crystal  symmetry  case  functional  remark  result
Ca2MnF6  P42/mnm  -  r2SCAN+U  -  mean Bader basin volume (Ca) 11.9 Å³; mean Bader basin volume (Mn) 10.3 Å³; mean Bader basin volume (F) 16.7 Å³
Pt3PdS8  R-3m  2D slab, 1-layer-thick film  LDA  -  surface electron affinity 5.3 eV
fcc Cu  -  dilute-limit Bi incorporation  r²SCAN  it replaces Cu  heat of solution from its element 2.02 eV; heat of solution at saturation 2.02 eV; change of volume 16.2 Å³ per solute atom; strongest binding with a neighbouring vacancy 0.62 eV
NaGa3O2F6  P-3m1  -  r²SCAN  -  mean Bader charge (Na) 0.92 e; mean Bader charge (Ga) 2.09 e; mean Bader charge (O) -1.26 e; mean Bader charge (F) -0.78 e
LiGaHfBr6  P-31c  -  r2SCAN+rVV10 shifted to the HSE06 gap  -  refractive index at 589 nm (across c) 2.20; refractive index at 589 nm (along c) 2.24
Hf5Ru4Au  P4/mmm  -  r²SCAN  -  reflectance (450 nm) 42 %; reflectance (550 nm) 47 %; reflectance (633 nm) 52 %; reflectance (650 nm) 53 %
IrPtRh4Ni2Al8  Imm2  -1.5% uniaxial strain along [001]  r²SCAN  -  density of states within about 0.4 eV of the Fermi level 0.454 states/eV per atom; energy relative to the unstrained cell 2.355 meV/atom; uniaxial stress, positive in tension -3.721 GPa
GdSn3  Pm-3m  -  r²SCAN  -  mean Bader charge (Gd) 1.41 e; mean Bader charge (Sn) -0.47 e
Zr3S2Se4  P-3m1  +2% biaxial strain parallel to (0001)  GFN1-xTB (tight binding)  doubtful: it relaxed to a cell whose proportions differ from the given one's by over 8%  energy relative to the unstrained cell 5.552 meV/atom; mean in-plane stress, positive in tension 1.824 GPa
GaSiTe  R-3m  -  r2SCAN+rVV10  -  rms displacement along one axis at 0 K (Ga) 0.045 Å; rms displacement along one axis at 0 K (Si) 0.051 Å; rms displacement along one axis at 0 K (Te) 0.040 Å
CaIn2Bi2  P63/mmc  -  r2SCAN+rVV10  metallic, and in good metals electrons carry most of the heat  bulk over shear modulus 1.89; longitudinal sound speed 3.11 km/s; transverse sound speed 1.73 km/s; mean sound speed 1.93 km/s; Debye temperature 178 K; minimum lattice thermal conductivity 0.35 W/(m K)
NiAs-type NbS  P63/mmc  -  GFN1-xTB (tight binding)  -  density of states within about 0.4 eV of the Fermi level 1.747 states/eV per atom
SrPdWO6  P312  -  r²SCAN  -  electronic permittivity 5.17; ionic permittivity 10.2; refractive index 2.27; birefringence 0.657; reflectance below the gap 0.151; electronic polarisability 17.5 Å³ per formula unit
YSc3S6  P21/m  -  r²SCAN  -  shear modulus 41.2 GPa; Young's modulus 106 GPa; Poisson ratio 0.29; density 3.39 g/cm³; hydrostatic bulk modulus 81.1 GPa; universal anisotropy index 0.35
Na2Ce2Br7  Imm2  -  r2SCAN+U shifted to the HSE06 gap  -  computed onset above band gap 0.36 eV; onset of direct absorption at 10 per μm 1.19 eV; efficiency of an ideal solar cell 0.5 μm thick by direct absorption 17.0 %
NiPd6Al  Cmmm  -  r²SCAN  -  magnetic moment 0.0 μB/atom
HfNbB4  Immm  -  r²SCAN  -  interband ε2 (3 eV) 13; interband ε2 (5 eV) 9.4
Ti3Rh2Cu  P-3m1  -  MACE-MPA-0 (machine-learned potential)  without LO-TO splitting  highest zone-center phonon 231 cm-1
La3MnGaS7  P63  -  r2SCAN+rVV10  not the ground state  largest spin moment on one atom 4.399 μB
Sc2InAl2  Cmmm  -  r²SCAN  -  unscreened plasma energy of free electrons 3.72 eV; least unscreened plasma energy over polarisations 3.19 eV; lowest plasmon 14.08 eV; sunlight absorbed by an opaque piece 46 %; daylight through a 10 nm film 23 %; width of hyperbolic range 0.00 eV
KNa2H3  P-3m1  -  r²SCAN  -  field gradient Vzz (K) -2.72 ×10²¹ V/m²; field gradient's asymmetry (K) 0.00; quadrupole coupling size (K) 3.97 MHz; highest NQR line (K) 1.98 MHz; field gradient Vzz (Na) 0.29 ×10²¹ V/m²; field gradient's asymmetry (Na) 0.00
GaAl3O6  P-1  -  r²SCAN  -  highest phonon frequency 910 cm-1; highest longitudinal phonon frequency at gamma 910 cm-1; mean phonon frequency 473 cm-1; Debye temperature of the mean phonon frequency 907 K; widest phonon gap 0 cm-1; zero point energy 87.9 meV/atom
Ba2CuAmO6  I4/mmm  -  r²SCAN  -  magnetic moment 0.0 μB/atom
La2AlCr2N5  P21/c  -  r²SCAN  -  largest atomic moment 2.16 μB; magnetisation 0.00 T; size of the spin polarisation at Fermi level 0.00 %; lead of parallel spins over the best other order -151 meV per magnetic atom